Simulation summary

tetragonal Ir2ZnB2 (I4/mmm) by r2SCAN => states at Fermi level with spin-orbit coupling 0.12 per eV per atom, cohesive energy with spin-orbit coupling 5.66 eV/atom
orthorhombic CdMgSTe (Pmm2), -0.75% biaxial strain in the (100) plane by PBEsol (remark: doubtful) => static dielectric constant 9.2
monoclinic KZrPO5 (C2/c) by r2SCAN => lowest optical phonon at the zone centre (negative if imaginary) 52.16 cm⁻¹, mean electronic relative permittivity 3.229, long-wavelength refractive index (mean over directions) 1.797
trigonal KCr21S36 (P-3m1) by r2SCAN (remark: the magnetic order is undecided) => net magnetic moment 0.95 μB/atom
triclinic Mg2Pd3Zn6 (P-1) by r2SCAN => interband ε2 (3 eV) 11, interband ε2 (5 eV) 5.6
monoclinic La3In2Ga4 (C2/m) by r2SCAN => interband ε2 (0.5 eV) 23, interband ε2 (0.75 eV) 13, interband ε2 (1 eV) 16, interband ε2 (1.25 eV) 27, interband ε2 (1.5 eV) 25, interband ε2 (2 eV) 16
Ca2WAl (Pmma) by r2SCAN => net magnetic moment 0.00 μB/atom
rhombohedral NiRhTe6 (R-3) by r2SCAN => formation energy -0.16 eV/atom